Calculated properties

orthorhombic tin(II) selenide (space group Pnma) | r2SCAN+rVV10 | mass of the electrons' large polaron: 0.259 mₑ | mass of the holes' large polaron: 0.386 mₑ | Fröhlich coupling α of the electrons: 0.43 | binding of the electrons' large polaron: 9.4 meV | Fröhlich coupling α of the holes: 0.53 | binding of the holes' large polaron: 11.6 meV
Zn2GeSe4 (space group I-4) | r2SCAN, with polar phonons by Feynman's polaron | mass of the electrons' large polaron: 0.179 mₑ
RbScO$_2$ (space group R$\bar{3}$m) | DFT (r2SCAN) | mass of the electrons' large polaron: 1.029 mₑ | Fröhlich coupling α of the electrons: 2.44 | binding of the electrons' large polaron: 168.5 meV | mean energy of the longitudinal polar phonons: 67 meV | electronic permittivity behind the polarons: 3.75 | static permittivity behind the polarons: 17.3
zinc metagermanate ilmenite | r2SCAN, with polar phonons by Feynman's polaron | mass of the electrons' large polaron: 0.329 mₑ